crystal & space group & system & functional & remark & result \\
\hline
ThRhSi3 & I4mm & - & PBEsol with spin–orbit coupling & - & ħω_ph at 50% of cumulative ρ(77 K) 15 meV \\
Ir4GaSn2Pb & P-6m2, hexagonal & 1 + 1 superlattice & PET-OMat-S (machine-learned potential) & - & G_Hill 48.49 GPa; Young's modulus E in the Hill approximation 131.0 GPa; elastic stiffness c11 174.6 GPa; elastic stiffness c12 126.2 GPa; elastic stiffness c13 114.5 GPa; elastic stiffness c33 271.4 GPa \\
YMg10Ag2 & Fmmm, orthorhombic & - & DFT-r2SCAN & - & wavelength of the reflectance dip 650 nm; R_min at the reflectivity dip 69 % \\
LaHO & P4/nmm & - & DFT-r2SCAN & - & stiffness matrix element C11 178 GPa; stiffness matrix element C12 65.5 GPa; stiffness matrix element C13 67.6 GPa; stiffness matrix element C33 159 GPa; stiffness matrix element C44 55.9 GPa; stiffness matrix element C66 53.8 GPa \\
LiInPaCl6 & P-31c, trigonal & - & r2SCAN+rVV10 & - & dNN(Li–Cl) 2.58 angstrom; dNN(Pa–Cl) 2.65 angstrom; dNN(In–Cl) 3.12 angstrom \\
YbMnO4 & I4_1/amd, tetragonal & - & r2SCAN+U & - & heat of formation -2.32 eV/atom \\
BaAgP & I4_1md, tetragonal & - & DFT-PBEsol & - & heat of formation -0.75 eV/atom \\
Ni3(PO4)2·8H2O & C2/m & - & r2SCAN+U+rVV10 & - & E_exfol 54.5 meV/Å^2; per-atom exfoliation energy 65 meV per atom; monolayer ionization potential 5.16 eV; E_vac − E_CBM (monolayer) 1.11 eV; out-of-plane distance between a layer's outermost nuclei 7.41 angstrom \\
W2Mn & P4/nmm, tetragonal & - & DFT-r2SCAN & - & maximum magnetic moment on an individual atom 3.06 μB; saturation magnetization 0.00 T; abs((N_↑ − N_↓)/(N_↑ + N_↓)) at EF 0.00 %; energy advantage of parallel spin alignment over the best alternative arrangement -34 meV per magnetic atom \\
RbCo2As2 & I4/mmm, tetragonal & - & DFT-r2SCAN & - & imaginary part of the dielectric constant due to interband transitions at 3 eV 6.8; imaginary part of the dielectric constant due to interband transitions at 5 eV 6.3 \\
NaTlAg2Cl6 & R3 & - & r2SCAN+rVV10 & - & zz component of the Na electric-field-gradient tensor in its principal axis system 0.13 ×10²¹ V/m²; EFG asymmetry (Na) 0.00; modulus of the sodium nuclear quadrupole coupling e²Qq/h 0.327 MHz; position of the highest-frequency peak in the sodium NQR spectrum 0.164 MHz; zz component of the Tl electric-field-gradient tensor in its principal axis system 0.59 ×10²¹ V/m²; EFG asymmetry (Tl) 0.00 \\
Sc5Pb3 & P63/mcm & - & DFT-r2SCAN & the magnetic order is undecided & maximum magnetic moment on an individual atom 0.08 μB; saturation magnetization 0.03 T; abs((N_↑ − N_↓)/(N_↑ + N_↓)) at EF 10 %; energy advantage of parallel spin alignment over the best alternative arrangement 0.0 meV per magnetic atom \\
(1 1 2) Fe5SiB2 surface & I4/mcm, tetragonal & - & DFT-r2SCAN & - & specific surface energy 2.39 J m-2 \\
LiAg3O2 & Ibam, orthorhombic & free holes & r2SCAN with spin–orbit coupling & The undoped crystal's own electrons and holes change the coefficient by 10 μV/K or more up to 10¹⁸ per cm³ at 900 K, and the second set's often at heavier doping and lower temperature too. Those values hang on the gap, and on giving electrons and holes the same relaxation time. r2SCAN usually makes a gap too narrow. HSE06 gives these bands a gap of 1.83 eV & maximum S²σ/τ at 300 K 7.8 ×10¹⁰ W/(m K² s); maximum S²σ/τ at 600 K 22 ×10¹⁰ W/(m K² s); maximum S²σ/τ at 900 K 35 ×10¹⁰ W/(m K² s) \\
Zr5HgIn4 & P4/mmm, tetragonal & - & DFT-r2SCAN & - & real part of the dielectric constant at a wavelength of 633 nm 3.2; imaginary part of the relative permittivity at 633 nm 16 \\
ZrNbO4F & P222_1, orthorhombic & - & HSE06+BSE & - & binding energy Eb of the lowest-energy direct exciton 0.876 eV; energy of the lowest optically active exciton 4.011 eV; refractive index at 589 nm including excitonic effects 2.176 \\
BaNiC2 & Amm2, orthorhombic & - & DFT-r2SCAN & - & wavenumber of the most intense infrared band 146 1/cm; integrated IR intensity (strongest peak) 254 km/mol; total infrared intensity 785 km/mol; ωLO,max 1526 1/cm \\
(0 0 1) ScCu2 surface & I4/mmm, tetragonal & top layer Cu, then Cu & DFT-r2SCAN & - & work function Φ 3.91 eV \\
MgScIn6 & P4/mmm, tetragonal & - & DFT-r2SCAN & - & D_calc 6.716 g/cc; average nearest-neighbour interatomic distance 3.208 angstrom; unit-cell parameter a 6.438 angstrom; c-axis length 4.523 angstrom; mean bond length between the In site and its 12 nearest neighbours 3.212 angstrom \\
YAgS2 & Pnma & - & DFT-r2SCAN & - & m*h,∥c 0.62 mₑ; hole effective mass along a 0.91 mₑ; mh* (∥ b) 1.8 mₑ \\
Zn2SiO4 & I-42d, tetragonal & Si_Zn defect & DD-RSH-CAM & further charges may be stable & transition level ε(2+/0) measured from the VBM 6.19 eV; transition level ε(2+/0) measured down from the CBM 0.62 eV \\
WRu2Ir & Amm2, orthorhombic & - & DFT-r2SCAN & - & real part of the dielectric constant at a wavelength of 633 nm 17; imaginary part of the relative permittivity at 633 nm 41 \\
Li2PdBr6 & P-31m, trigonal & neutral Br_Li defect, 27-atom cell & PBEsol+DMFT & - & largest long-lived d-shell local moment in the paramagnetic state 0.068 μB; largest instantaneous d-shell moment m_inst 0.980 μB \\
Hg3In6P5S4 & I-4m2 & - & DFT-PBEsol & - & D_calc 5.63 g/cc; formation energy with respect to competing phases 84 meV per atom; density of states at the Fermi energy 0.18 per eV per atom \\